First-principles data

Calculations on BaPbMnSe3 (Cmcm, orthorhombic) with r²SCAN+rVV10 yield an E_hull of 54 meV/atom, a cohesive energy of the solid of 4.11 eV atom⁻¹, a density of 6.04 g cm⁻³ and a spin-orbit-corrected formation energy per atom of -1.256 eV atom⁻¹.